Simulation summary

With DFT-r2SCAN, we obtain for Sc2AsSe (P63/mmc) a T$_c$ using a Morel–Anderson pseudopotential μ* of 0.10 of 0.00 K and a T$_c$ using a Morel–Anderson pseudopotential μ* of 0.16 of 0.00 K.